Crystal; Space group; Case; Theory; Remark; Result
Pb3HgSnS5; R3m, rhombohedral; -; PBEsol; doubtful: the gap is so narrow that the bands may be inverted; harmonic average of the effective mass of holes over crystal directions 0.311 m_e
Pb3Ir on amorphous Al2O3; -; -; r2SCAN with HSE06 band edges; "a learned potential made the glass; doubtful"; Schottky barrier height for holes 4.292 eV
WRh3/ZnO(10-10) interface; -; -; r²SCAN; -; specific interfacial energy 1.89 J m-2
La2ScGaO6; P2_1/c, monoclinic; -; HSE06; -; "ion-clamped dielectric constant 4.33; refr. index 2.08; birefringence 0.033; reflectivity below the band gap 0.123; electronic polarisability 15.8 Å³ per formula unit"
Ba2CrCl6; P2_1/c, monoclinic; -; r2SCAN+U+rVV10; -; "principal EFG component Vzz at the Ba site 4.45 ×10²¹ V/m²; asymmetry parameter of the electric field gradient at Ba 0.16; Ba quadrupolar coupling constant CQ (absolute value) 25.4 MHz; highest Ba NQR frequency 12.7 MHz; principal EFG component Vzz at the Cr site -6.15 ×10²¹ V/m²; asymmetry parameter of the electric field gradient at Cr 0.13"
PdPtCu14; Amm2, orthorhombic; -; r²SCAN; -; "principal EFG component Vzz at the Pd site -6.60 ×10²¹ V/m²; asymmetry parameter of the electric field gradient at Pd 0.13; Pd quadrupolar coupling constant CQ (absolute value) 105 MHz; highest Pd NQR frequency 31.5 MHz"
half-Heusler ScPdSb; F-43m, cubic; -; r²SCAN; -; ωLO,max 230 cm^-1
ordered In0.25Ga0.75P; P3m1, trigonal; -3% biaxial strain in the (10-10) plane; r2SCAN+rVV10; -; average electron effective mass 0.19 m_e
Hg2InAlCl4; Cm; -; r2SCAN+rVV10; -; VB1–VB2 splitting 2.95 eV
CuGaSe0.75Te1.25; I-42d, tetragonal; random solid solution; r2SCAN+rVV10; -; "ΔE_mix 17.5 meV atom⁻¹; regular-solution coefficient of the mixing energy 0.149 eV per shared site; ρ_calc 5.89 g/cc; unit-cell volume increase over the Vegard value 0.1 %"
Ti3Ga(1 0 0) surface; Pmmn, orthorhombic; 4.6 Å film; HSE06; -; electronic DOS in a window of about ±0.2 eV centered on the Fermi energy 1.150 states/eV per atom
RbC4N5; P21/c; -; r²SCAN; -; "band center of the strongest IR absorption 2297 cm^-1; absolute infrared intensity of the most intense band 191 km/mol; total infrared intensity 759 km/mol; ωLO,max 2302 cm^-1"